r²SCAN predicts that Cr3C2 (P4/mbm) ((110) in-plane biaxial strain of +0.5%) has an εzz (z normal to the (110) plane) of -0.440 %.